According to HSE06 hybrid DFT, H(i) in monoclinic Ba2B4Se13 (P21/c) has a (+/−) level relative to the valence band maximum of 0.88 eV and a (+/−) level's depth below the conduction band minimum of 1.37 eV.

At the r2SCAN meta-GGA level, a (10-10) slab of 2H delafossite silver aluminate (top layer AgO2, then 2 Al, from the bulk band edges) shows a surface IP of 5.8 eV.

According to r²SCAN+rVV10, monoclinic NbTeI3 (P2/c) has a density of states effective mass for electrons of 2.1 m0, an effective density of states in the conduction band at room temperature of 7.7e+19 cm^-3, an energy difference between the first and second conduction bands of 0.03 eV, an effective hole mass of 1.4 m0, a mh* (DOS) of 1.6 m0 and a NV (300 K) of 5e+19 cm^-3.

At the r²SCAN+rVV10 level, cubic ZnS(100) with a MoB2(10-14) overlayer shows a minimum atom–atom distance between film and substrate of 1.81 angstrom and an interfacial dipole of -1.73 eV.